## Cu2Th (P6/mmm)
DFT-r2SCAN results
superconducting energy gap: 0.088 meV
superconducting London penetration depth: 50 nm
coherence length ξ: 840 nm
γ (with electron-phonon mass enhancement): 6.4 mJ/(K² mol of formula units)
DOS at EF summed over both spin channels: 0.61 per eV per atom
unscreened plasma energy ħω_pl: 4.8 eV

## RhHf6Sb2 (P-62m)
PBEsol with spin–orbit coupling results
superconducting energy gap: 0.016 meV
superconducting London penetration depth: 68 nm
coherence length ξ: 3900 nm
γ (with electron-phonon mass enhancement): 16 mJ/(K² mol of formula units)
DOS at EF summed over both spin channels: 0.55 per eV per atom
unscreened plasma energy ħω_pl: 3.4 eV

## Rh2Si (Pnma)
DFT-r2SCAN results
superconducting energy gap: 0.18 meV
relative variation of the superconducting energy gap Δ: 34 %
superconducting London penetration depth: 77 nm
coherence length ξ: 200 nm
γ (with electron-phonon mass enhancement): 8.2 mJ/(K² mol of formula units)
DOS at EF summed over both spin channels: 0.78 per eV per atom